| crystal | space group | method | result |
|---|---|---|---|
| phase III KNO3 | - | DFT-PBE | cell volume (hexagonal axes, 15 atoms) 248.9 Å³; volume per atom 16.60 Å³ |
| Li2SbNbO6 | R-3, No. 148 | MACE-MPA-0 (machine-learned potential) | unit cell volume (hexagonal axes) 329.9 Å³; number of formula units Z 3; volume per atom 11.00 Å³ |
| AlTe (aluminum telluride) | Fm-3m, No. 225 | AM05 | volume of the unit cell (Z = 4) 193.3 Å³ |
| spinel Mn2ZnO4 | - | DFT-r2SCAN | volume of the unit cell (Z = 4) 301.0 Å³ |
| TmSb | P63/mmc | DFT-PBE | cell volume 124.1 Å³; number of atoms in the cell 4; volume per atom 31.02 Å³ |
| UNi2Si3 (uranium nickel silicide) | I4/mmm, No. 139 | DFT-r2SCAN | volume of the unit cell (Z = 4) 361.9 Å³ |
| BiAsN2F2 | C2/c, No. 15 | PBE+D3(BJ) | unit cell volume 375.2 Å³; number of formula units Z 4 |
| TaMoW2 | Fm-3m | mBEEF | unit-cell volume (16 atoms) 252.5 Å³; volume per atom 15.78 Å³ |
| Cs4PdPtTe4 (cesium palladium platinum telluride) | C2/m, No. 12 | DFT-HSE06 | conventional cell volume (Z = 2) 778.8 Å³ |
| PtAg3 | Pm-3m | DFT-r2SCAN | cell volume V (Z = 1) 66.52 Å³ |
| MgGa8 | I4/mmm | DFT-r2SCAN | unit cell volume 321.5 Å³; number of formula units Z 2 |
| Cd3HgTe4 (cadmium mercury telluride) | Amm2, No. 38 | DFT-HSE06 | conventional cell volume 565.5 Å³; number of atoms in the cell 16 |
| ilmenite-type MgSnO3 | R-3 | SevenNet-0 (machine-learned potential) | unit cell volume (hexagonal axes, 30 atoms) 352.1 Å³ |
| rhombohedral AlLaO3 | - | LAK | unit cell volume (hexagonal axes) 333.7 Å³; number of formula units Z 6 |
| Al2GaBAs4 | P3m1, No. 156 | DFT-PBEsol | unit-cell volume (8 atoms) 163.6 Å³ |
| Eu4SSe2Te | Cmmm, No. 65 | DFT-r2SCAN | cell volume 469.6 Å³; number of atoms in the cell 16 |
| MnBa4Sb3O12 | Im-3m, No. 229 | r2SCAN+U | unit cell volume 572.8 Å³; number of atoms in the cell 40 |
| Li-Pt-Ga compound LiPtGa2 | Fm-3m, No. 225 | PET-OMAD-S (machine-learned potential) | volume of the conventional unit cell (Z = 4) 225.3 Å³ |
| Ga3NP2 | Imm2, No. 44 | DFT-r2SCAN | cell volume 202.9 Å³; number of atoms in the cell 12 |
| Zr-Ir-Co-Zn compound ZrIrCoZn | F-43m, No. 216 | MACE-MPA-0 (machine-learned potential) | volume of the unit cell (Z = 4) 241.1 Å³ |
| CuS2C2N2 | P-1, No. 2 | r2SCAN+rVV10 | conventional cell volume (Z = 1) 116.4 Å³ |
| Ca-Ag-In compound CaAg2In | Fm-3m, No. 225 | r2SCAN+D3(BJ)-ATM | volume of the unit cell (16 atoms) 337.6 Å³ |
| Rb2PbBe2F8 (rubidium lead beryllium fluoride) | R-3m, No. 166 | DFT-r2SCAN | cell volume V (hexagonal axes) 560.0 Å³; number of atoms in the cell 39; volume per atom 14.36 Å³ |
| Cu6Hf2ZrAs6 | P-31m | DFT-PBEsol | cell volume V (15 atoms) 250.5 Å³; volume per atom 16.70 Å³ |
| Re2MoO9 | Cmmm | PET-OMAD-S (machine-learned potential) | unit cell volume (Z = 2) 350.8 Å³ |
| Ru4SnSi3 (ruthenium tin silicide) | R3, No. 146 | rSCAN | unit cell volume (hexagonal axes, 24 atoms) 340.3 Å³ |
| La-Cd-Al compound LaCd3Al2 | P6/mmm, No. 191 | DFT-PBEsol | volume of the conventional unit cell (6 atoms) 132.0 Å³; volume per atom 21.99 Å³ |
| Mn3N2 (manganese nitride) | R-3c, No. 167 | DFT-r2SCAN | cell volume V (hexagonal axes, 30 atoms) 322.2 Å³ |
| Ca4MgAg | P4/mmm | r2SCAN+SOC | unit cell volume (6 atoms) 197.8 Å³; volume per atom 32.97 Å³ |
| Mg-Hg-Rh-Ni compound Mg2Hg2RhNi | C2, No. 5 | DFT-HSE06 | unit cell volume (Z = 2) 233.6 Å³ |
| YHf2B6 (yttrium hafnium boride) | P6/mmm, No. 191 | DFT-r2SCAN | volume of the conventional unit cell (Z = 1) 94.95 Å³; volume per atom 10.55 Å³ |
| Au-Pd-Ni-In compound Au2Pd3NiIn2 | Amm2, No. 38 | DFT-PBEsol | conventional cell volume 253.3 Å³; number of formula units Z 2 |